First-principles data

WC gives tetragonal MoVFeAl in #99 a net magnetization of 0.6 μB/atom. r²SCAN+D3(BJ) predicts that monoclinic Cu4Sb4Se3STe4 in #6 (under biaxial strain of -1% in the (001) plane) has an energy relative to the unstrained structure of 1.861 meV per atom and a mean in-plane stress σ_∥ (positive = tensile) of -1.091 GPa. HSE06 predicts that monoclinic La2ScAlS6 in #14 has a theoretical minimum direct band gap of 2.80 eV and a theoretical electronic band gap E_g with SOC included of 2.78 eV. r²SCAN gives monoclinic Sc2Ti4In3C3 in #15 an avg. Bader vol. (Sc) of 10.9 Å^3, an avg. Bader vol. (Ti) of 10.4 Å^3, an avg. Bader vol. (In) of 27.9 Å^3 and an avg. Bader vol. (C) of 15.0 Å^3. r²SCAN gives orthorhombic Zr5In3 in #65 a reflectance at a wavelength of 450 nm of 50 %, a reflectance at a wavelength of 550 nm of 53 %, a reflectance at a wavelength of 633 nm of 51 % and a reflectance at a wavelength of 650 nm of 52 %. r²SCAN shifted to the HSE06 gap gives monoclinic KC2N3 in #14 a static refractive index n(0) of 1.75, an electronic contribution to the dielectric constant of 3.06, a refractive index at a wavelength of 589 nm of 1.80, a static electronic birefringence of 0.546, a double refraction for 589 nm light of 0.611 and a V_d of 22. r²SCAN+rVV10 gives the orthorhombic Ba3Bi2O(221) surface in #55 a γ_surf of 0.6 J/m2. r²SCAN predicts that tetragonal Cu2InGaSe4 in #82 has a band gap pressure coefficient of 55.7 meV/GPa, a theoretical derivative of the band gap with respect to ln V of -3.63 eV, a theoretical direct-gap volume deformation potential a_V of -3.63 eV and a bulk modulus of 65.3 GPa.